Computed values

* La<sub>2</sub>Zn<sub>3</sub> (space group No. 164): vdW-DF-cx volume of the unit cell 112.6 Å³, number of atoms in the cell 5
* CsVMnAs2 (space group Cccm): r2SCAN+rVV10 volume of the unit cell 519.0 Å³, number of formula units Z 4, volume per atom 25.95 Å³
* Li<sub>5</sub>O<sub>5</sub>Ta (space group No. 15): r2SCAN meta-GGA volume of the unit cell 453.2 Å³, number of atoms in the cell 44
* BiEu<sub>3</sub>N (space group No. 221): r2SCAN meta-GGA volume of the unit cell 129.3 Å³, number of formula units Z 1